{"compound": "titanium aluminum carbide 312 (0001)/hexagonal carbon(0001) stack", "method": "r²SCAN+rVV10", "ideal work of separation [J/m^2]": 2.52, "shortest interfacial contact distance [Å]": 2.20, "contact potential difference [eV]": 0.550}
{"compound": "rhombohedral Ti6GeN", "space_group": "R-3m", "method": "r2SCAN meta-GGA", "G [GPa]": 70.4, "tensile modulus [GPa]": 182, "Poisson's ratio ν": 0.29, "density ρ [g/cc]": 5.10, "bulk modulus (K) [GPa]": 148, "universal elastic anisotropy index": 0.38}